DFT-r2SCAN predicts that Sc2Ni3Sn2 (P-4m2) has a calculated band gap of 0.0 eV.
GW (G0W0 from PBE) predicts that Hg3S2Se (C2) has a calculated band gap of 1.6 eV.
DFT-HSE06 gives BaGa2Te4 (Cccm) a calculated band gap of 1.3 eV.
DFT-r2SCAN gives Na2OsNbO6 (C2/m) a calculated band gap of 0.0 eV.
evGW0 gives CdGeP2S6 (R3) a calculated band gap of 3.1 eV.
DFT-r2SCAN predicts that TiMo3 (P4/mmm) has a calculated band gap of 0.0 eV.
TPSS gives zinc-blende GaSb (F-43m) a calculated band gap of 0.0 eV. When GaSb (F-43m) is measured, the band gap is 0.72 eV (cubic, 300 K).
DFT-r2SCAN predicts that BaLaNi2N2 (Pmc21) has a calculated band gap of 0.0 eV.
DFT-PBE predicts that L12 Pt3Y has a calculated band gap of 0.0 eV.
PW91 predicts that GeO2 (I41/amd) has a calculated band gap of 2.2 eV. In experiments on GeO2 (rutile, P42/mnm), the band gap is 4.68 eV.
DFT-PBEsol gives K2OsBr6 (Fm-3m) (+2% uniaxial strain along [001], other dimensions held) a calculated band gap of 0.0 eV.
DFT-HSE06 gives Cs3SbS4 (I-43m) a calculated band gap of 3.4 eV.
DFT (LDA) gives LiNiBC (P4/nmm) a calculated band gap of 0.0 eV.
DFT-HSE06 gives cubic perovskite CsCdF3 a calculated band gap of 5.4 eV.
DFT-HSE06 predicts that 3R-MoTe2 (R3m) has a calculated band gap of 1.2 eV. Experimentally, MoTe2 (P63/mmc) has a band gap of 1.0 eV (single crystal, resistivity versus temperature).
DFT-HSE06 predicts that YScInN3 (P3m1) has a calculated band gap of 2.2 eV.